1. intermetallic SrMg9Ir2 [I41/amd, No. 141]: r2SCAN plasma energy 2.90 eV, r.m.s. Fermi speed 4.11 ×10⁵ m/s, ρ·λ 25.6 ×10⁻¹⁶ Ω m², minimum unscreened plasma frequency 2.78 eV, maximum plasma frequency 3.13 eV, ρλ product along the best axis 22.1 ×10⁻¹⁶ Ω m²
2. intermetallic Y3Sc7Pt4 [C2/m, No. 12]: r2SCAN plasma energy 1.62 eV, r.m.s. Fermi speed 1.42 ×10⁵ m/s, ρ·λ 29.4 ×10⁻¹⁶ Ω m², minimum unscreened plasma frequency 1.44 eV, maximum plasma frequency 1.85 eV, ρλ product along the best axis 24.1 ×10⁻¹⁶ Ω m²
3. magnesium platinum germanide (Mg3Pt12Ge) [P4/mmm, No. 123]: r2SCAN plasma energy 4.51 eV, r.m.s. Fermi speed 3.78 ×10⁵ m/s, ρ·λ 10.0 ×10⁻¹⁶ Ω m², minimum unscreened plasma frequency 3.69 eV, maximum plasma frequency 4.87 eV, ρλ product along the best axis 8.68 ×10⁻¹⁶ Ω m²
4. intermetallic CaNi2Pt [R-3m, No. 166]: r2SCAN plasma energy 3.25 eV, r.m.s. Fermi speed 3.29 ×10⁵ m/s, ρ·λ 17.0 ×10⁻¹⁶ Ω m², minimum unscreened plasma frequency 3.12 eV, maximum plasma frequency 3.32 eV, ρλ product along the best axis 16.1 ×10⁻¹⁶ Ω m²
5. palladium tin phosphide (PdSn4P2) [P2/m, No. 10]: r2SCAN+rVV10 plasma energy 3.33 eV, r.m.s. Fermi speed 6.52 ×10⁵ m/s, ρ·λ 31.9 ×10⁻¹⁶ Ω m², minimum unscreened plasma frequency 2.41 eV, maximum plasma frequency 4.36 eV, ρλ product along the best axis 20.5 ×10⁻¹⁶ Ω m²
6. strontium copper silver antimonide (Sr2Cu3AgSb4) [P-4m2, No. 115]: r2SCAN plasma energy 4.40 eV, r.m.s. Fermi speed 7.46 ×10⁵ m/s, ρ·λ 20.5 ×10⁻¹⁶ Ω m², minimum unscreened plasma frequency 2.32 eV, maximum plasma frequency 5.14 eV, ρλ product along the best axis 15.6 ×10⁻¹⁶ Ω m²
7. YSc2Cu3 [P4/mmm]: r2SCAN plasma energy 4.91 eV, r.m.s. Fermi speed 5.29 ×10⁵ m/s, ρ·λ 11.2 ×10⁻¹⁶ Ω m², minimum unscreened plasma frequency 4.04 eV, maximum plasma frequency 5.29 eV, ρλ product along the best axis 9.54 ×10⁻¹⁶ Ω m²
8. intermetallic SrMg6Ag6 [Immm, No. 71]: r2SCAN plasma energy 5.32 eV, r.m.s. Fermi speed 7.52 ×10⁵ m/s, ρ·λ 14.3 ×10⁻¹⁶ Ω m², minimum unscreened plasma frequency 5.08 eV, maximum plasma frequency 5.71 eV, ρλ product along the best axis 12.6 ×10⁻¹⁶ Ω m²